First-principles data

Mn₃PtC [P-4m2]
functional: GGA-PBEsol
unit cell volume (Z = 1): 56.27 Å³

AgTaF₆ [P4₂/mcm]
functional: r²SCAN+rVV10
unit cell volume: 228.8 Å³
number of atoms in the cell: 16

RhPdGe₂ [Pmn2₁]
functional: r²SCAN
unit cell volume: 124.4 Å³
number of formula units Z: 2

Au2SbTe [P-6m2]
functional: GGA-PBEsol
unit cell volume (Z = 1): 94.52 Å³

SrPbFeTaO₆ [F-43m]
functional: PET-OMat-S (machine-learned potential)
remark: not the ground state
unit cell volume: 504.0 Å³
number of formula units Z: 4

TiAgZnGa [P4mm]
functional: GGA-PBEsol
unit cell volume: 61.12 Å³
number of formula units Z: 1
volume per atom: 15.28 Å³

Ca₆As₃P [Cm]
functional: PET-OMAD-S (machine-learned potential)
unit cell volume (20 atoms): 531.1 Å³

A15 W
functional: AM05
unit cell volume (8 atoms): 125.2 Å³

Mg₆PbO₈ [Fm-3m]
functional: GGA-PBEsol
unit cell volume (Z = 4): 642.3 Å³

Si₃As₄ [P-43m]
functional: r²SCANh
unit cell volume (7 atoms): 150.8 Å³

RbInSbH [R3m]
functional: GGA-PBEsol
unit cell volume (hexagonal axes): 353.8 Å³
number of atoms in the cell: 12

Ge₈SiC [Imm2]
functional: GFN1-xTB (tight binding)
unit cell volume: 431.6 Å³
number of atoms in the cell: 20
volume per atom: 21.58 Å³

Zr₂S [P-3m1]
functional: r²SCAN+D3(BJ)
unit cell volume: 60.07 Å³
number of formula units Z: 1

V2MoO7 [P21]
functional: r²SCAN+U+rVV10
unit cell volume (Z = 8): 848.0 Å³
volume per atom: 10.60 Å³

C₁₅H₁₃N₅O [P-1]
functional: r²SCAN+rVV10
unit cell volume: 644.0 Å³
number of atoms in the cell: 68

TiAgB [P-3m1]
functional: GGA-PBEsol
unit cell volume (Z = 2): 76.83 Å³
volume per atom: 12.80 Å³